Within r2SCAN+rVV10, La2KTe3 (P63/mmc) is found to have a total spin moment of 0.00 μB/formula unit.
Within r2SCAN+rVV10, PaSe2BrCl (P-1) is found to have a total spin moment of 1.0 μB/formula unit.
Within DFT-LDA, FeMnV2 (P4/mmm) is found to have a total spin moment of 0.38 μB/formula unit.
alpha-VIr (Cmmm) was studied in optB88-vdW, where its total spin moment equals 0.00 μB/formula unit.
InRh4Sc3 (Im-3m) was studied in r2SCAN meta-GGA, where its total spin moment equals 0.00 μB/formula unit.
HfCs2O3 (Cmce) was studied in HSE06 hybrid DFT, where its total spin moment equals 0.00 μB/formula unit.
Within GGA-PBE, Li2TiZn3 (P4/mmm) is found to have a total spin moment of 0.00 μB/formula unit.
Rb3TaTe4 (I-43m) was studied in r2SCAN+rVV10, where its total spin moment equals 0.00 μB/formula unit.
Ti3Mg2O8 (P63mc) was studied in r2SCANh, where its total spin moment equals 0.00 μB/formula unit.
VLiTe2O9 (P-1) was studied in r2SCAN+U, where its total spin moment equals 0.00 μB/formula unit.
Ti3P (P42/n) was studied in r2SCAN meta-GGA, where its total spin moment equals 0.00 μB/formula unit.
UPb2K3Se6 (C2/m) was studied in r2SCAN+rVV10, where its total spin moment equals 0.00 μB/formula unit.
Within r2SCAN+rVV10, FeCoSe3 (R3c) is found to have a total spin moment of 0.1 μB/formula unit.
TiWCS2 (P3m1) was studied in r2SCAN+rVV10, where its total spin moment equals 0.00 μB/formula unit.
Tc5Ba6O18 (R-3m) was studied in GGA-PBEsol, where its total spin moment equals 0.00 μB/formula unit.
Within GGA-PBEsol, Mg6Ir (Cmcm) is found to have a total spin moment of 0.00 μB/formula unit.
Within HSEsol, Co3Mn (I4/mmm) is found to have a total spin moment of 9.23 μB/formula unit.
Within r2SCAN meta-GGA, Cu2AsS4 (I-42m) is found to have a total spin moment of 0.64 μB/formula unit.
NiNp (Fd-3m) was studied in r2SCAN meta-GGA, where its total spin moment equals 0.00 μB/formula unit.
Within OFR2, Ni2CoV2Si4 (P3m1) (remark: another spin order may be lower) is found to have a total spin moment of 1.48 μB/formula unit.
Ta2NiOsSe (P4/nmm) was studied in r2SCAN+rVV10, where its total spin moment equals 0.00 μB/formula unit.
Within r2SCAN meta-GGA, PuCaBa2O6 (C2/m) is found to have a total spin moment of 0.00 μB/formula unit.
Cs2Na3C2N7 (Cm) was studied in r2SCAN meta-GGA, where its total spin moment equals 0.00 μB/formula unit.
Within r2SCAN meta-GGA, NiW2B2 (Immm) is found to have a total spin moment of 0.00 μB/formula unit.
Within SCAN, HfNi7 (P-6m2) (remark: another spin order may be lower) is found to have a total spin moment of 2.46 μB/formula unit.
Within r2SCAN meta-GGA, AlCo2Ca2C (Immm) is found to have a total spin moment of 0.00 μB/formula unit.
Within r2SCAN+rVV10, ZrTaC2 (R-3m) is found to have a total spin moment of 0.00 μB/formula unit.
Within r2SCAN meta-GGA, AlFePa (P-62m) is found to have a total spin moment of 0.43 μB/formula unit.
Within vdW-DF3-opt2, Au3AgS2 (R-3m) is found to have a total spin moment of 0.00 μB/formula unit.
BaXe5F22As2 (Fmmm) was studied in HSE06 hybrid DFT, where its total spin moment equals 0.00 μB/formula unit.
Within r2SCAN+U, CrVO4 (chromium vanadate) (P2/c) is found to have a total spin moment of 0.00 μB/formula unit.
MgAgIn2 (P4/mmm) was studied in r2SCAN meta-GGA, where its total spin moment equals 0.00 μB/formula unit.